DFT results

According to DFT (r2SCAN), Gd2In (P63/mmc) has an In atomic magnetic moment μ(In) of -0.14 Bohr magnetons.
According to r2SCAN+rVV10, Eu3P2S8 (R-3c) has a Eu atomic magnetic moment μ(Eu) of 6.82 Bohr magnetons.